First-principles data

1. La-Pd-Ga compound La3PdGa10 (Pmmm): DFT-r2SCAN mean Bader charge (La) 1.45 e, mean Bader charge (Pd) -0.95 e, mean Bader charge (Ga) -0.34 e
2. barium plutonium zirconium oxide Ba2PuZrO6 (Fm-3m): r2SCAN+U mean Bader charge (Ba) 1.59 e, mean Bader charge (Pu) 2.40 e, mean Bader charge (Zr) 2.64 e, mean Bader charge (O) -1.37 e
3. Mg-Cu compound MgCu5 (R32): DFT-r2SCAN mean Bader charge (Mg) 1.58 e, mean Bader charge (Cu) -0.32 e
4. La-Ni-Rh-Ga compound LaNiRhGa2 (P4/nmm): DFT-r2SCAN mean Bader charge (La) 1.57 e, mean Bader charge (Ni) -0.53 e, mean Bader charge (Rh) -1.17 e, mean Bader charge (Ga) 0.06 e
5. mercury zinc oxide Hg2ZnO3 (Cmc2_1): DFT-r2SCAN mean Bader charge (Hg) 0.95 e, mean Bader charge (Zn) 1.31 e, mean Bader charge (O) -1.07 e
6. strontium ruthenium iridium arsenide SrRuIrAs2 (I-4m2): DFT-r2SCAN mean Bader charge (Sr) 1.46 e, mean Bader charge (Ru) -0.14 e, mean Bader charge (Ir) -0.64 e, mean Bader charge (As) -0.34 e
7. NaPbVF6 (P-31c): r2SCAN+U mean Bader charge (Na) 0.90 e, mean Bader charge (Pb) 1.66 e, mean Bader charge (V) 2.12 e, mean Bader charge (F) -0.78 e
8. cesium zinc chromium iodide CsZn2CrI8 (R-3): r2SCAN+U+rVV10 mean Bader charge (Cs) 0.85 e, mean Bader charge (Zn) 0.80 e, mean Bader charge (Cr) 1.26 e, mean Bader charge (I) -0.46 e
9. lead europium sulfide PbEu2S3 (P-3m1): r2SCAN+rVV10 mean Bader charge (Pb) 1.05 e, mean Bader charge (Eu) 1.48 e, mean Bader charge (S) -1.34 e
10. Pd-Ag-Sn compound PdAgSn2 (P-3m1): DFT-r2SCAN mean Bader charge (Pd) -0.72 e, mean Bader charge (Ag) -0.24 e, mean Bader charge (Sn) 0.48 e
11. Ti-Rh-Pt compound Ti4Rh3Pt2 (C2/m): DFT-r2SCAN mean Bader charge (Ti) 1.48 e, mean Bader charge (Rh) -1.02 e, mean Bader charge (Pt) -1.44 e
12. Ca2LuTaO6 (P21/c): DFT-r2SCAN mean Bader charge (Ca) 1.60 e, mean Bader charge (Lu) 2.19 e, mean Bader charge (Ta) 3.01 e, mean Bader charge (O) -1.40 e
13. Ta10Nb (C2/m): DFT-r2SCAN mean Bader charge (Ta) -0.01 e, mean Bader charge (Nb) 0.12 e
14. YSc3Mg12 (P4/mmm): DFT-r2SCAN mean Bader charge (Y) 0.96 e, mean Bader charge (Sc) 0.88 e, mean Bader charge (Mg) -0.30 e
15. Y2AgAl (Pmma): DFT-r2SCAN mean Bader charge (Y) 1.48 e, mean Bader charge (Ag) -1.56 e, mean Bader charge (Al) -1.40 e
16. Ba4SiTeI2 (P2/m): r2SCAN+rVV10 mean Bader charge (Ba) 1.31 e, mean Bader charge (Si) -2.14 e, mean Bader charge (Te) -1.42 e, mean Bader charge (I) -0.85 e